Simulation summary

Mg2SnGeP4 [I-4]
functional: HSE06
theoretical direct band gap: 2.27 eV
mass per unit volume: 3.22 g/cm³
formation energy with respect to competing phases: 6 meV atom⁻¹